Computed values

| crystal | space group | system | functional | remark | result |
|---|---|---|---|---|---|
| Ga₃AlO₆ | R3̄ | neutral Al vacancy, Al-rich | DFT (r2SCAN) | - | formation energy 12.91 eV |
| MgPdBi | F-43m | - | PBEsol + spin-orbit coupling | - | unscreened plasma frequency 5.1 eV; rms electron speed at E_F 0.78 ×10⁶ m/s; ω_log 11 meV; ħω̄_2 14 meV; electron-phonon coupling constant λ times mean square phonon energy 62 meV²; λ-weighted median phonon energy 11 meV |
| theta-Al₂O₃ | - | defect pair of a Mg-on-Al substitution and a N-on-O substitution | hybrid DFT (HSE06) | Mg_Al–N_O(+3) has rearranged away from the named sites; the host may rearrange around Mg_Al–N_O(+3) | binding energy E_b for (Mg(Al)–N(O))••• from Mg(Al)× + N(O)••• (positive means attraction) 1.40 eV |
| BaMgGaSn₂ | I4̄m2 | - | DFT (r2SCAN) | - | elastic modulus c11 53.5 GPa; elastic modulus c12 29.5 GPa; elastic modulus c13 36.6 GPa; elastic modulus c33 54.3 GPa; elastic modulus c44 10.1 GPa; elastic modulus c66 19.5 GPa |
| Li₄SrSb₂ | R3̄m | - | r2SCAN + spin-orbit coupling | - | valence-band spin splitting 0.00 meV; α (VB spin splitting) 0.00 eV Å; conduction-electron spin splitting 0.00 meV; conduction-band spin-splitting constant α 0.00 eV Å |
| RhInSb | F-43m | - | DFT (r2SCAN) | - | average volume per atom 21.3 Å³ per atom |
| Pbcn V2C(110) on R-3c Al2O3(01-12) | - | - | r2SCAN+rVV10 with HSE06 band edges | this method failed a lab check: a barrier's change between two metals on one substrate | n-type SBH 3.46 eV; p-type SBH 4.74 eV |
| Zn₃₂.₅Sn₉.₈In₂.₂O₅₅.₅ glass | - | - | r2SCAN+rVV10 | a learned potential made the glass; this method failed its lab check; its conductivities tend to be low | harmonic (Allen-Feldman) thermal conductivity at 600 K 0.886 W m⁻¹ K⁻¹ |